Calculated properties

At the r2SCAN+rVV10 level, CrSF (Pmmn, orthorhombic) (remark: the magnetic order is undecided) shows a largest local moment of 2.51 μB, a magnetization of 0.00 T and an energy change from FM to the most stable non-FM ordering of 0.0 meV per magnetic atom.
In experiments on EuS (Fm-3m), the saturation magnetisation is 1.558 T (0 K). At the DFT-r2SCAN level, rocksalt europium sulfide shows a largest local moment of 6.79 μB, a magnetization of 1.61 T, a magnitude of the spin polarisation of the Fermi-level density of states of 87 % and an energy change from FM to the most stable non-FM ordering of 27 meV per magnetic atom.
At the DFT-r2SCAN level, ScZr2NbGa2 (P-3m1, trigonal) shows a largest local moment of 0.46 μB, a magnetization of 0.00 T, a magnitude of the spin polarisation of the Fermi-level density of states of 0.0 % and an energy change from FM to the most stable non-FM ordering of -28.6 meV per magnetic atom.
At the DFT-r2SCAN level, Co2Be (Fd-3m, cubic) (remark: the magnetic order is undecided) shows a largest local moment of 1.83 μB, a magnetization of 1.19 T and a magnitude of the spin polarisation of the Fermi-level density of states of 66 %.
At the DFT-r2SCAN level, Cs3Cu2O5 (C2/m, monoclinic) (remark: the magnetic order is undecided) shows a largest local moment of 0.44 μB, a magnetization of 0.00 T and an energy change from FM to the most stable non-FM ordering of 0.0 meV per magnetic atom.
According to DFT-r2SCAN, LiEu2CuSb2 (Pmma, orthorhombic) has a largest local moment of 6.91 μB, a magnetization of 1.07 T, a magnitude of the spin polarisation of the Fermi-level density of states of 99 % and an energy change from FM to the most stable non-FM ordering of 8 meV per magnetic atom.
According to r2SCAN+U, NiTiF6 (R-3, rhombohedral) has a largest local moment of 1.76 μB, a magnetization of 0.00 T and an energy change from FM to the most stable non-FM ordering of -2 meV per magnetic atom.
According to DFT-r2SCAN, Na9Li16Lu6Ir5 (P4mm, tetragonal) (remark: the magnetic order is undecided) has a largest local moment of 0.22 μB, a magnetization of 0.00 T and a magnitude of the spin polarisation of the Fermi-level density of states of 1 %.
At the DFT-r2SCAN level, CeIr2Al5 (Immm, orthorhombic) shows a largest local moment of 0.92 μB, a magnetization of 0.00 T, a magnitude of the spin polarisation of the Fermi-level density of states of 0.0 % and an energy change from FM to the most stable non-FM ordering of 0.0 meV per magnetic atom.
At the r2SCAN+U+rVV10 level, GaMoO3 (C2/m, monoclinic) shows a largest local moment of 1.71 μB, a magnetization of 0.00 T and an energy change from FM to the most stable non-FM ordering of -68 meV per magnetic atom.
According to DFT-r2SCAN, Fe2Al3Si (Fd-3m, cubic) has a largest local moment of 1.27 μB, a magnetization of 0.00 T, a magnitude of the spin polarisation of the Fermi-level density of states of 0.0 % and an energy change from FM to the most stable non-FM ordering of -39 meV per magnetic atom.
At the DFT-PBE level, Ba4Fe3GeO12 (Im-3, cubic) shows a largest local moment of 2.86 μB, a magnetization of 0.55 T, a magnitude of the spin polarisation of the Fermi-level density of states of 100 % and an energy change from FM to the most stable non-FM ordering of 40.1 meV per magnetic atom.
According to DFT-r2SCAN, AgCuO2 (P63/mmc) has a largest local moment of 0.98 μB, a magnetization of 0.00 T and an energy change from FM to the most stable non-FM ordering of -9 meV per magnetic atom.
At the DFT-r2SCAN level, LiSr3Fe2N3 (Cccm, orthorhombic) shows a largest local moment of 2.41 μB, a magnetization of 0.00 T and an energy change from FM to the most stable non-FM ordering of -143 meV per magnetic atom.
According to r2SCAN+U, molybdenum pentoxide (Mo2O5) (C2/m, monoclinic) has a largest local moment of 0.40 μB and a magnetization of 0.00 T.
At the DFT-r2SCAN level, Ba4Mo13O14N7 (P4/mmm) shows a largest local moment of 0.94 μB, a magnetization of 0.01 T and a magnitude of the spin polarisation of the Fermi-level density of states of 1 %.
At the DFT-r2SCAN level, Li3Ag2F6 (P1, triclinic) shows a largest local moment of 0.41 μB, a magnetization of 0.00 T and an energy change from FM to the most stable non-FM ordering of -3 meV per magnetic atom.
At the DFT-r2SCAN level, Co3Ru (P63/mmc, hexagonal) shows a largest local moment of 1.94 μB, a magnetization of 1.63 T, a magnitude of the spin polarisation of the Fermi-level density of states of 32 % and an energy change from FM to the most stable non-FM ordering of 19 meV per magnetic atom.
Experiment gives LuVO3 (Pnma) an ordered moment of 1.18 μB (distorted perovskite, for V, 4.2 K, neutron diffraction). At the r2SCAN+U level, LuVO3 (Pnma) shows a largest local moment of 1.52 μB, a magnetization of 0.43 T and an energy change from FM to the most stable non-FM ordering of 3 meV per magnetic atom.
According to DFT-PBE, YCo4As3 (P4/mmm, tetragonal) has a largest local moment of 0.14 μB, a magnetization of 0.05 T, a magnitude of the spin polarisation of the Fermi-level density of states of 32 % and an energy change from FM to the most stable non-FM ordering of 1 meV per magnetic atom.
At the DFT-PBE level, Cu3O4 (P21/c, monoclinic) shows a largest local moment of 0.14 μB, a magnetization of 0.11 T, a magnitude of the spin polarisation of the Fermi-level density of states of 26 % and an energy change from FM to the most stable non-FM ordering of 4.6 meV per magnetic atom.
At the DFT-PBE level, Ta6Co7 mu phase shows a largest local moment of 0.54 μB, a magnetization of 0.00 T, a magnitude of the spin polarisation of the Fermi-level density of states of 0.0 % and an energy change from FM to the most stable non-FM ordering of -2 meV per magnetic atom.
At the r2SCAN+rVV10 level, Ba2V3O9 (P21, monoclinic) shows a largest local moment of 0.69 μB, a magnetization of 0.00 T and an energy change from FM to the most stable non-FM ordering of -3 meV per magnetic atom.
At the DFT-r2SCAN level, MgV4O5 (I4/m) shows a largest local moment of 2.09 μB, a magnetization of 0.00 T and an energy change from FM to the most stable non-FM ordering of -390 meV per magnetic atom.
According to DFT-r2SCAN, FeCoP (P4/nmm) has a largest local moment of 2.43 μB, a magnetization of 0.00 T, a magnitude of the spin polarisation of the Fermi-level density of states of 0.0 % and an energy change from FM to the most stable non-FM ordering of -14.2 meV per magnetic atom.
According to r2SCAN+U+rVV10, TiHCl2 (C2/c, monoclinic) has a largest local moment of 0.63 μB, a magnetization of 0.00 T and an energy change from FM to the most stable non-FM ordering of -12 meV per magnetic atom.
According to DFT-r2SCAN, KZr2Te3 (P-6m2, hexagonal) (remark: the magnetic order is undecided) has a largest local moment of 0.13 μB, a magnetization of 0.04 T, a magnitude of the spin polarisation of the Fermi-level density of states of 69 % and an energy change from FM to the most stable non-FM ordering of 2.5 meV per magnetic atom.
According to DFT-r2SCAN, NbMn6Ga2Ge4 (P6/mmm, hexagonal) has a largest local moment of 2.47 μB, a magnetization of 0.83 T, a magnitude of the spin polarisation of the Fermi-level density of states of 3 % and an energy change from FM to the most stable non-FM ordering of 8 meV per magnetic atom.
At the DFT-PBE level, TaVMn (Imma, orthorhombic) shows a largest local moment of 0.83 μB, a magnetization of 0.00 T, a magnitude of the spin polarisation of the Fermi-level density of states of 0.0 % and an energy change from FM to the most stable non-FM ordering of -6 meV per magnetic atom.
At the r2SCAN+U level, BiMnTeO6 (C2/c, monoclinic) (remark: the magnetic order is undecided) shows a largest local moment of 3.37 μB, a magnetization of 0.40 T and an energy change from FM to the most stable non-FM ordering of 0.0 meV per magnetic atom.
According to r2SCAN+U, Sr5Co2Fe2O11 (I4/mmm, tetragonal) has a largest local moment of 3.71 μB, a magnetization of 0.00 T and an energy change from FM to the most stable non-FM ordering of -263 meV per magnetic atom.
According to DFT-r2SCAN, Ti2Pt (I4/mcm, tetragonal) has a largest local moment of 0.79 μB, a magnetization of 0.00 T, a magnitude of the spin polarisation of the Fermi-level density of states of 0.0 % and an energy change from FM to the most stable non-FM ordering of -53 meV per magnetic atom.